Crystal  Symmetry  Method  Result
Lu4S  No. 166  MACE-MPA-0 (machine-learned potential)  unit-cell volume (hexagonal axes, 15 atoms) 393.3 Å³; volume per atom 26.22 Å³
Mg2LaAg  No. 216  optPBE-vdW  unit-cell volume (Z = 4) 398.3 Å³; volume per atom 24.90 Å³
Sb4Se4TeS  P2/m  HSE06+D3(BJ)  unit-cell volume 257.0 Å³; number of atoms in the cell 10
LaScAs2Te2  No. 31  MACE-MPA-0 (machine-learned potential)  unit-cell volume 310.6 Å³; number of formula units Z 2